Computed values

r2SCAN+rVV10 gives a cubic AlAs (100)/cubic CdSe (110) stack an interface separation energy of 1.10 J/m^2, a closest atomic contact across the interface of 2.43 angstrom and an interface dipole barrier of 0.80 eV.
r²SCAN gives GaTa<sub>3</sub> in I-4 a 400–700 nm absorption cross section per volume of a sphere in water in the small-particle limit of 13 μm²/μm³ and a 700–1350 nm absorption cross section per volume of a sphere in water in the small-particle limit of 4.3 μm²/μm³.
r²SCAN predicts that Ti3Ga on Si(111) has an interface energy E<sub>int</sub> of 0.34 J/m^2.
r2SCAN+D3(BJ) gives a (010)-oriented Cu<sub>5</sub>PdZn<sub>6</sub> surface in Cmmm (17.2 Å film) a WF of 4.6 eV.
PBEsol predicts that GePb<sub>5</sub>Sn<sub>2</sub> in Cmm2 (+1% biaxial strain in the (001) plane) has a DOS within ~0.2 eV of E<sub>F</sub> of 0.231 states/eV per atom, a strain energy per atom of 0.843 meV/atom and an avg. in-plane stress (+ = tension) of 0.341 GPa.
r²SCAN predicts that hexagonal yttrium(III) phosphate in P6<sub>2</sub>22 (at 600 K) has a heat-carrier mean free path (median) of 7.2 nm, a median heat-carrier speed of 3.4 km/s and a median phonon scattering time for heat-carrying modes of 1.9 ps.
r²SCAN predicts that Sr3RhGe3 in Cmcm has a bare Drude plasma energy of 2.43 eV, a lowest principal unscreened plasma frequency of 1.02 eV, a lowest-energy plasmon of 13.03 eV, a solar-weighted absorptance of an optically thick sample of 53 %, a daylight transmittance of a 10 nm film of 32 % and a width of the hyperbolic region of 0.26 eV.
HSE06 predicts that CrMn<sub>2</sub>Te<sub>4</sub> in Imma has a calculated bandgap E<sub>g</sub> for a single spin orientation of 1.11 eV.
PBEsol+SOC predicts that TiVPd2Si4 in P4/mmm has a DOS within ~0.2 eV of E<sub>F</sub> of 0.598 states/eV per atom.
HSE06 gives the Si 2p3/2 level in orthorhombic iridium monosilicide a BE relative to E<sub>F</sub> of 99.44 eV.
r²SCAN gives AuRh<sub>2</sub>Ru in P4/mmm a N_4d(E<sub>F</sub>) of Ru in states/(eV·Ru atom) of 1.13, a N_4d(E<sub>F</sub>) of Rh in states/(eV·Rh atom) of 0.89 and a N_5d(E<sub>F</sub>) of Au in states/(eV·Au atom) of 0.27.
the study of adsorption in HSE06+D4 (starting from r2SCAN's structures) predicts that the (001) facet of distrontium diborate (Sr<sub>2</sub>B<sub>2</sub>O<sub>5</sub>) in P2<sub>1</sub>/c has a ΔE<sub>ads</sub>(H<sub>2</sub>O) at the HSE06-D4 level of -0.68 eV, a ΔE<sub>ads</sub>(NH<sub>3</sub>) at the HSE06-D4 level of -0.60 eV and a HSE06+D4 adsorption energy difference (H<sub>2</sub>O minus NH<sub>3</sub>) of -0.08 eV.
HSE06 gives Ga<sub>2</sub>IrRu in Fm-3m a DOS within ~0.4 eV of E<sub>F</sub> of 0.201 states/eV per atom.
r²SCAN gives F<sub>6</sub>MgRbRh in Imma a minimum Mg–F interatomic distance of 1.92 angstrom, a minimum Rh–F interatomic distance of 1.97 angstrom and a minimum Rb–F interatomic distance of 2.95 angstrom.
r²SCAN predicts that Ga<sub>2</sub>S<sub>2</sub>Se in Cc (at 300 K) has a heat-carrier mean free path (median) of 93 nm, a median heat-carrier speed of 2.2 km/s and a median phonon scattering time for heat-carrying modes of 39 ps.
r2SCAN+D3(BJ) gives GaInTe<sub>3</sub> in Cmc2<sub>1</sub> (+1.5% uniaxial strain along [100]) a lowest ω<sub>opt</sub>(Γ) (< 0 if imaginary) of 24.57 cm⁻¹.
r2SCAN+rVV10 predicts that CuTe<sub>4</sub>Zr<sub>2</sub> in Fd-3m has an elastic stiffness constant C<sub>11</sub> of 93.7 GPa, an elastic stiffness constant C<sub>12</sub> of 52.8 GPa and an elastic stiffness constant C<sub>44</sub> of 21.7 GPa.
r2SCAN+rVV10 gives C<sub>9</sub>H<sub>7</sub>N<sub>7</sub> in Pc a conduction-band density-of-states effective mass of 2.7 m0, an effective conduction band density of states (300 K) of 1.1e+20 per cm³, an energy separation to the next conduction band of 0.02 eV, a hole effective mass m<sub>h</sub>* of 12 m0, a density-of-states mass m<sub>d</sub>* for holes of 11 m0 and a N<sub>v</sub> at room temperature of 8.6e+20 per cm³.
N12 predicts that Ag<sub>2</sub>AuCa<sub>3</sub>Pt<sub>3</sub>Sr<sub>3</sub> in C2 (-1.2% biaxial strain in the (100) plane) has a DOS within ~0.4 eV of E<sub>F</sub> of 0.419 states/eV per atom, a strain energy per atom of 2.649 meV/atom and an avg. in-plane stress (+ = tension) of -1.286 GPa.
LDA gives nitrogen(IV) oxide (NO<sub>2</sub>) in P-1 (at 8 GPa) a lowest ω<sub>opt</sub>(Γ) (< 0 if imaginary) of 154.4 cm⁻¹.
r²SCAN gives CuMn<sub>2</sub>NPd in P4/mmm an electronic density of states at the Fermi level N(E<sub>F</sub>) of 0.27 per eV per atom.
HSE06 + SOC predicts that electrons in the conduction band of AuRbTe in Pmma has a Seebeck coefficient S at T = 600 K and doping concentration 1e+18 cm⁻³ of -487 uV/K, a Seebeck coefficient S at T = 600 K and doping concentration 1e+19 cm⁻³ of -291 uV/K and a Seebeck coefficient S at T = 600 K and doping concentration 1e+20 cm⁻³ of -116 uV/K.
r2SCAN + SOC predicts that holes in Rb2HgO2 in I4/mmm has a maximum power factor divided by relaxation time at room temperature of 13 ×10¹⁰ W/(m K² s), a maximum power factor divided by relaxation time at 600 K of 25 ×10¹⁰ W/(m K² s) and a maximum power factor divided by relaxation time at 900 K of 28 ×10¹⁰ W/(m K² s).
SCAN predicts that Cu<sub>2</sub>Pt in Fm-3m has a DOS within ~0.2 eV of E<sub>F</sub> of 0.404 states/eV per atom and an average Fermi velocity of 3.300 10⁵ m/s.
r2SCAN+rVV10 gives C<sub>12</sub>H<sub>18</sub>N<sub>4</sub>O<sub>6</sub>U in P-1 a heat of formation of -0.6 eV/atom.
r2SCAN+rVV10 gives Br<sub>2</sub>I<sub>2</sub>Ta in Immm a V<sub>zz</sub> at the Ta nucleus of -7.31 ×10²¹ V/m², an asymmetry parameter of the electric field gradient at Ta of 0.97, an absolute value of the nuclear quadrupole coupling constant of tantalum of 560 MHz, a highest pure quadrupole resonance frequency of tantalum of 108 MHz, a V<sub>zz</sub> at the Br nucleus of 13.9 ×10²¹ V/m² and an asymmetry parameter of the electric field gradient at Br of 0.23.
PBEsol predicts that BrClO<sub>4</sub>Pb<sub>2</sub>Sb<sub>2</sub> in Amm2 has a calculated smallest direct gap of 1.838 eV.
r2SCAN+U gives F<sub>5</sub>MnZn in P2<sub>1</sub>/c an energy above the convex hull of 34 meV/atom and a theoretical density of 4.15 g/cm3.
r²SCAN predicts that In<sub>3</sub>Tm<sub>5</sub> in P6<sub>3</sub>/mcm has an interband ε<sub>2</sub> at 0.5 eV of 53, an interband ε<sub>2</sub> at 0.75 eV of 37, an interband ε<sub>2</sub> at 1 eV of 27, an interband ε<sub>2</sub> at 1.25 eV of 26, an interband ε<sub>2</sub> at 1.5 eV of 22 and an interband ε<sub>2</sub> at 2 eV of 19.
AMSET without the carriers' screening of phonons (r2SCAN's bands fitted to HSE06's, with spin-orbit coupling) predicts that In<sub>4</sub>Ru<sub>2</sub>SnZn in P4<sub>2</sub>/m (temperature: 600, bands: hse06, carriers: holes, doping: 19) has a μ<sub>h</sub> (AMSET, 600 K) of 73 cm² V⁻¹ s⁻¹, an AMSET hole mobility along the second-best axis at 600 K of 66 cm² V⁻¹ s⁻¹, a Fröhlich scattering fraction for holes in the impurity-free crystal at 600 K of 97 %, a 1/τ<sub>POP</sub> (holes, pure crystal, 600 K) of 49.5 per ps, a hole mobility at p = 10¹⁹ cm⁻³ and 600 K (AMSET) of 64 cm² V⁻¹ s⁻¹ and an AMSET-predicted p-type electrical conductivity at a carrier density of 10¹⁹ cm⁻³ and T = 600 K of 104 S/cm.
r²SCAN predicts that NaTl<sub>2</sub> in I4/mmm has a worst-axis ρ<sub>0λ</sub> of 19.5 ×10⁻¹⁶ Ω m².
r²SCAN predicts that Pt<sub>3</sub>RhZn in Cmcm has a V<sub>zz</sub> at the Zn nucleus of -0.81 ×10²¹ V/m², an asymmetry parameter of the electric field gradient at Zn of 0.47, an absolute value of the nuclear quadrupole coupling constant of zinc of 2.38 MHz and a highest pure quadrupole resonance frequency of zinc of 0.685 MHz.